{"formula": "Cs-Tl compound CsTl", "sg": "Fddd", "xc": "r2SCAN shifted to the HSE06 gap + spin-orbit coupling", "refractive index along the a axis at 589 nm": 2.83, "refractive index along the b axis at 589 nm": 2.67, "refractive index along the c axis at 589 nm": 2.30}
{"formula": "C13H11NO3S", "sg": "P-1", "xc": "r2SCAN+rVV10 shifted to the HSE06 gap", "n (λ = 589 nm, E at 26° to c)": 1.72, "refractive index for 589 nm light polarised at an angle of 44° to the a-axis": 1.83, "refractive index at 589 nm for light polarized at 29° to b": 1.97}
{"formula": "Sr3Ac2UP6 (strontium actinium uranium phosphide)", "sg": "C2/m", "xc": "r2SCAN+rVV10 shifted to the HSE06 gap", "n (λ = 589 nm, E at 35° to c)": 3.20, "refractive index along the b axis at 589 nm": 3.52, "refractive index for 589 nm light polarised at an angle of 16° to the a-axis": 3.81}
{"formula": "RbTl2F8 (rubidium thallium fluoride)", "sg": "C2/m", "xc": "r2SCAN shifted to the HSE06 gap", "refractive index along the b axis at 589 nm": 1.63, "refractive index for 589 nm light polarised at an angle of 30° to the a-axis": 1.67, "n (λ = 589 nm, E at 26° to c)": 1.89}
{"formula": "MgMn5O8", "sg": "I-4m2", "xc": "r2SCAN+U shifted to the HSE06 gap", "refractive index perpendicular to the c axis at 589 nm": 2.29, "refractive index along the c axis at 589 nm": 1.96}
{"formula": "C10H10Cl2N2O4", "sg": "P2_1/c", "xc": "r2SCAN+rVV10 shifted to the HSE06 gap", "refractive index for 589 nm light polarised at an angle of 15° to the a-axis": 1.74, "refractive index along the b axis at 589 nm": 1.82, "n (λ = 589 nm, E at 38° to c)": 1.96}
{"formula": "C13H13F3O3S", "sg": "Cc", "xc": "r2SCAN+rVV10 shifted to the HSE06 gap", "refractive index along the b axis at 589 nm": 1.57, "n (λ = 589 nm, E at 11° to c)": 1.68, "refractive index for 589 nm light polarised at an angle of 24° to the a-axis": 1.79}
{"formula": "Ag3VCl7", "sg": "Cm", "xc": "r2SCAN+U+rVV10 shifted to the HSE06 gap", "refractive index for 589 nm light polarised at an angle of 47° to the a-axis": 1.74, "n (λ = 589 nm, E at 14° to c)": 1.90, "refractive index along the b axis at 589 nm": 1.99}
{"formula": "AcAlIrO6 (actinium aluminum iridium oxide)", "sg": "P312", "xc": "r2SCAN shifted to the HSE06 gap", "refractive index perpendicular to the c axis at 589 nm": 2.92, "refractive index along the c axis at 589 nm": 2.64}
{"formula": "CsMgP (cesium magnesium phosphide)", "sg": "P4/nmm", "xc": "r2SCAN+rVV10 shifted to the HSE06 gap", "refractive index perpendicular to the c axis at 589 nm": 2.76, "refractive index along the c axis at 589 nm": 2.67}
{"formula": "Mo2CuSbO8", "sg": "C2/c", "xc": "r2SCAN shifted to the HSE06 gap", "n (λ = 589 nm, E at 24° to c)": 2.21, "refractive index along the b axis at 589 nm": 2.88, "refractive index for 589 nm light polarised at an angle of 34° to the a-axis": 3.40}
{"formula": "Li2ZnI4", "sg": "Pnma", "xc": "r2SCAN shifted to the HSE06 gap + spin-orbit coupling", "refractive index along the a axis at 589 nm": 2.08, "refractive index along the b axis at 589 nm": 2.08, "refractive index along the c axis at 589 nm": 2.12}
{"formula": "Rb2CaZnAs2 (rubidium calcium zinc arsenide)", "sg": "Ibam", "xc": "r2SCAN+rVV10 shifted to the HSE06 gap", "refractive index along the a axis at 589 nm": 3.23, "refractive index along the b axis at 589 nm": 3.11, "refractive index along the c axis at 589 nm": 3.27}
{"formula": "Lu2Zr2O7", "sg": "C2/m", "xc": "r2SCAN shifted to the HSE06 gap", "refractive index at 589 nm nearly normal to the ab plane": 1.88, "refractive index along the b axis at 589 nm": 1.90, "refractive index for 589 nm light polarised at an angle of 6° to the a-axis": 1.91}
{"formula": "ThOTe", "sg": "P4/nmm", "xc": "r2SCAN shifted to the HSE06 gap", "refractive index perpendicular to the c axis at 589 nm": 3.51, "refractive index along the c axis at 589 nm": 2.85}
{"formula": "Tl3Bi2InS6 (thallium bismuth indium sulfide)", "sg": "C2/m", "xc": "r2SCAN+rVV10 shifted to the HSE06 gap", "refractive index along the b axis at 589 nm": 4.03, "refractive index along the a axis at 589 nm": 4.03, "index of refraction at 589 nm for light polarized perpendicular to the ab-plane": 4.32}